DFT results

| compound | space group | case | lab value | theory | remark | result |
|---|---|---|---|---|---|---|
| a-C0.82H0.18 (2.378 g/cm3) | - | - | - | r2SCAN+rVV10 | a learned potential made the glass | harmonic heat capacity (500 K) 1.38 J/(g K); harmonic heat capacity (600 K) 1.58 J/(g K) |
| Li2WTcO6 | R3 | - | - | r2SCAN+U | - | bulk modulus 83 GPa |
| InGa3Sb2As2 | P3m1, no. 156 | uniaxially strained by +1.2% along [1-100] | - | r2SCAN | - | lattice constant a 4.270 Å; lattice constant c 14.03 Å; density 5.420 g/cm³; mean distance to the nearest neighbour 2.574 Å; shortest distance from Sb to its first shell of neighbours 2.620 Å; longest distance from Sb to its first shell of neighbours 2.738 Å |
| ScIn(PO4)2 | I-4m2, no. 119 | temp. 600 K | - | r2SCAN | - | median free path (heat carriers) 13 nm; median speed (heat carriers) 3.8 km/s; median lifetime (heat carriers) 3.0 ps |
| palmierite-type Ba3Nb2O8 | R-3m, no. 166 | - | - | M08-SO | - | calculated smallest direct gap 8.270 eV |
| LiAlPo2 | I-42d, no. 122 | - | - | r2SCAN+rVV10 | - | electron density of states mass 0.15 m_e; effective density of conduction states at 300 K 1.5e+18 per cm³; distance to the next conduction band 0.43 eV; hole mass 0.54 m_e; hole density of states mass 0.55 m_e; effective density of valence states at 300 K 1e+19 per cm³ |
| CoNi2Sb6 | P-31m | - | - | r2SCAN | - | plasma frequency 3.23 eV; rms Fermi velocity 5.39 ×10⁵ m/s; resistivity times mean free path 28.2 ×10⁻¹⁶ Ω m²; lowest plasma frequency 2.48 eV; highest plasma frequency 4.35 eV; resistivity times mean free path along best axis 17.1 ×10⁻¹⁶ Ω m² |
| K2PbP4O12 | I-4, no. 82 | electron carriers | - | r2SCAN + SOC | - | highest power factor over relaxation time (300 K) 4.5 ×10¹⁰ W/(m K² s); highest power factor over relaxation time (600 K) 7.1 ×10¹⁰ W/(m K² s); highest power factor over relaxation time (900 K) 7.2 ×10¹⁰ W/(m K² s) |
| CoCuPt8 | Cmmm, no. 65 | - | - | PBEsol | - | energy of formation 0.0 eV/atom |
| SrZnO2 | P3121, no. 152 | - | - | r2SCAN | - | highest polar longitudinal frequency 644 cm-1 |
| Y6InSi2Te3 | C2/m, no. 12 | - | - | r2SCAN+rVV10 | - | resistivity times mean free path along worst axis 78.9 ×10⁻¹⁶ Ω m² |
| La2Pt2Pd4B | I4/mmm, no. 139 | neutral N interstitial, cell size N_atoms = 36 | - | r2SCAN+SOC | - | density of states within about 0.4 eV of the Fermi level 0.282 states/eV per atom |
| MoCoGe | Pnma | at 6 GPa | - | LDA | - | density of states within about 0.4 eV of the Fermi level 0.895 states/eV per atom |
| Ga3OCl4 | P-1, no. 2 | - | - | r2SCAN+rVV10 | - | net moment 0.0 μB/atom |
| La2Zn4InSi3 | P-4m2, no. 115 | - | - | r2SCAN | - | plasma frequency 3.93 eV; rms Fermi velocity 6.70 ×10⁵ m/s; resistivity times mean free path 23.1 ×10⁻¹⁶ Ω m²; lowest plasma frequency 2.64 eV; highest plasma frequency 4.44 eV; resistivity times mean free path along best axis 19.4 ×10⁻¹⁶ Ω m² |
| TbNiIn2 | Cmcm, no. 63 | - | - | r2SCAN | - | states at the Fermi level 0.43 per eV per atom |
| AgSeF6 | Fm-3m | - | - | r2SCAN | - | bulk modulus 50 GPa |
| Sr4CoIr3O12 | P-1, no. 2 | - | - | r2SCAN | - | density 8.04 g/cm³; energy above competing phases 26 meV/atom; cohesive energy 5.25 eV/atom; states at Fermi level 0.22 per eV per atom |
| ZrPd3Au2 | Cmmm, no. 65 | (001) plane strained biaxially by +1% | - | OFR2 | - | density of states within about 0.2 eV of the Fermi level 0.344 states/eV per atom; energy relative to the unstrained cell 1.873 meV/atom; mean in-plane stress, positive in tension 1.955 GPa |
| Ca3WO6 | P21/c, no. 14 | - | - | r2SCAN | - | shear modulus 70 GPa; Young's modulus 177 GPa |
| BiAsTe3 | R3m, no. 160 | - | - | r2SCAN+rVV10 | - | energy of formation -0.1 eV/atom |
| Ca2Zn4Ga3Ge | P-4m2, no. 115 | - | - | r2SCAN | - | electrons per atom (filled shells, Ge 4s) 1.6; band centre from the Fermi level (filled shells, Ge 4s) -8.45 eV; electrons per atom (filled shells, Ge 4p) 3.4; band centre from the Fermi level (filled shells, Ge 4p) -3.32 eV |
| C4H7N7O4 | P-1 | - | - | r2SCAN+rVV10 | - | electron mass (at 11° from b) 5.2 m_e; electron mass (at 6° from the normal to the bc plane) 6.0 m_e; electron mass (at 7° from c) 24 m_e |
| Ag6GeO4(SO4) | I41/amd, no. 141 | - | - | r2SCAN + SOC | The undoped crystal's own electrons and holes change the coefficient by 10 μV/K or more up to 10²⁰ per cm³ at 300 K, up to 10²⁰ at 600 K and up to 10²¹ at 900 K, and the second set's often at heavier doping and lower temperature too. Those values, of which some even have their sign reversed, hang on the gap, and on giving electrons and holes the same relaxation time. r2SCAN can close a real gap. HSE06 gives these bands a gap of 0.78 eV | undoped conductivity over relaxation time (300 K) 1.2 ×10¹⁸ per Ω m s; undoped conductivity over relaxation time (600 K) 3.2 ×10¹⁸ per Ω m s; undoped conductivity over relaxation time (900 K) 5.7 ×10¹⁸ per Ω m s |
| SrIr2Zn9 | I41/amd | - | - | r2SCAN | - | electrons per atom (filled shells, Ir 5d) 8.7; band centre from the Fermi level (filled shells, Ir 5d) -2.57 eV; electrons per atom (filled shells, Zn 3d) 10; band centre from the Fermi level (filled shells, Zn 3d) -7.53 eV |
| Mn8Te3Se5 | Cm, no. 8 | - | - | HSE06 | not the ground state | calculated band gap 0.0 eV |
| TaMn3Pd12 | P4/mmm | - | - | r2SCAN | the magnetic order is undecided | largest atomic moment 4.21 μB; magnetisation 0.69 T; size of the spin polarisation at Fermi level 40 %; lead of parallel spins over the best other order 3 meV per magnetic atom |
| Mn2HgGa | P4/mmm, no. 123 | - | - | r2SCAN | - | density of states within about 0.2 eV of the Fermi level 0.421 states/eV per atom; mean Fermi velocity 5.984 10⁵ m/s; spin polarisation near the Fermi level -27.39 %; largest spin moment on one atom 3.906 μB |
| La3HfN4 | Cmmm, no. 65 | - | - | r2SCAN | - | states at the Fermi level per eV per atom of its element (La 5d) 0.31; states at the Fermi level per eV per atom of its element (La 4f) 0.049; states at the Fermi level per eV per atom of its element (Hf 5d) 0.17; states at the Fermi level per eV per atom of its element (N 2p) 0.064 |
| C10H17NO5S | C2, no. 5 | - | - | r2SCAN + SOC | - | r2SCAN gap with the coupling 4.46 eV |
| Bi2Te3 | P-3m1, no. 164 | (0001) plane strained biaxially by -2% | unstrained Bi2Te3 (tetradymite, R-3m): electron mass 0.58 m_e (density-of-states) | LDA | - | mean electron mass 0.11 m_e |
| Hf2Si contact on 4H-SiC (0001) | - | - | - | r2SCAN | - | interface energy 1.80 J/m² |